First-principles data

1. tetragonal CdBiO2I (P4mm, no. 99): r²SCAN+D4 unit-cell volume (Z = 1) 114.4 Å³
2. Li2SrHf2N4 (R-3m): r2SCAN unit-cell volume (hexagonal axes, 27 atoms) 319.1 Å³
3. TiCu (R-3m): LDA unit-cell volume (hexagonal axes) 79.45 Å³, number of atoms in the cell 6
4. tetragonal Ga2CuPt (I-4m2, no. 119): LDA unit-cell volume 108.4 Å³, number of formula units Z 2
5. tetragonal SnAg4Sb (P4/mmm, no. 123): PET-OMat-S (machine-learned potential) unit-cell volume (Z = 1) 124.2 Å³
6. monoclinic Sn2AgLaTe4 (P2/m, no. 10): r²SCAN+rVV10 unit-cell volume (Z = 1) 254.5 Å³
7. Ba2HfO4 (I4/mmm): WC unit-cell volume 230.7 Å³, number of formula units Z 2
8. orthorhombic Cd5S2Se2Te (Imm2, no. 44): LDA unit-cell volume 545.0 Å³, number of formula units Z 2, volume per atom 27.25 Å³
9. CsAl3S5 (P21): PBE unit-cell volume (18 atoms) 462.1 Å³, volume per atom 25.67 Å³
10. monoclinic Al3GaIn2Sb6 (Cm, no. 8): PET-OMat-S (machine-learned potential) unit-cell volume (24 atoms) 772.1 Å³
11. CsPa3O2N4 (P21/m): r²SCAN+rVV10 unit-cell volume (Z = 2) 317.4 Å³, volume per atom 15.87 Å³
12. CaMg3Nb5 (P4/nmm): r2SCAN unit-cell volume (Z = 8) 1546 Å³